We ran r2SCAN+rVV10 on AgGa2As (I4/mcm) and found that its magnetic moment is 0.00 μB/formula unit.
We ran r2SCAN meta-GGA on Ga2NbO5 (P-1) and found that its total spin moment is 0.13 μB/formula unit.
We ran r2SCAN+U+rVV10 on K3InCr2Cl9 (P-3m1) and found that its total magnetic moment is 0.00 μB per formula unit.
When Pt5Ge (C2/m) is calculated with r2SCAN meta-GGA, the total spin moment is 0.00 μB/formula unit.
We ran r2SCAN meta-GGA on YbZnGe (P6_3/mmc) and found that its total magnetic moment is 0.00 μB/formula unit.
When MgFeRhPt (F-43m) is calculated with HISS, the total magnetic moment is 5.0 μB per formula unit.
When Co2Cu4Al (R3m) is calculated with r2SCAN meta-GGA (remark: another spin order may be lower), the magnetic moment is 3.51 μB per formula unit.
When BaMgSi2O6 (P4/mmm) is calculated with r2SCAN+U, the net magnetic moment per formula unit is 0.00 μB.